{"compound": "ordered BiTa0.5Nb0.5O4", "space_group": "P2", "system": "1/1 SL", "method": "MACE-MPA-0 (machine-learned potential)", "Debye temperature from elastic constants [K]": 322.6}